HSE06 hybrid DFT gives hexagonal CoGeN2 (P63/mmc) a volume of the unit cell (Z = 2) of 80.65 Å³.
HSE06 hybrid DFT gives tetragonal SrCuSF (P4/nmm) a volume of the unit cell (Z = 2) of 136.6 Å³.
DFT (PBE) gives trigonal CdMnTe2 (P312) (remark: not the ground state) a volume of the unit cell of 323.2 Å³ and a number of atoms in the cell of 12.
DFT (PBE) gives trigonal Li5B6C6 (P-31m) a volume of the unit cell (Z = 1) of 138.2 Å³ and a volume per atom of 8.130 Å³.
r2SCAN meta-GGA predicts that orthorhombic Na3BiO4 (Cmmm) has a volume of the unit cell of 206.4 Å³ and a number of atoms in the cell of 16.
DFT (PBEsol) predicts that orthorhombic Ba2HgS5 (Pnma) has a volume of the unit cell (32 atoms) of 854.4 Å³ and a volume per atom of 26.70 Å³.
r2SCAN+rVV10 predicts that A15 Ta3Sn has a volume of the unit cell of 146.9 Å³, a number of formula units Z of 2 and a volume per atom of 18.36 Å³.
r2SCAN+rVV10 predicts that MgHfPtZn (P42/mmc) has a volume of the unit cell (8 atoms) of 134.6 Å³.
DFT (PBE) predicts that rhombohedral LuGa2AlO6 (R3) has a volume of the unit cell (hexagonal axes) of 314.7 Å³ and a number of formula units Z of 3.
r2SCAN+rVV10 gives trigonal SrScInBr6 (P-31c) a volume of the unit cell of 630.2 Å³ and a number of formula units Z of 2.
DFT (PBE) gives orthorhombic MgZnO2 (Pmc21) a volume of the unit cell of 98.19 Å³ and a number of formula units Z of 2.
PET-OMat-S (machine-learned potential) predicts that tetragonal Ag2Fe2Rh8Al3Ga (I4/mmm) has a volume of the unit cell of 454.8 Å³ and a number of formula units Z of 2.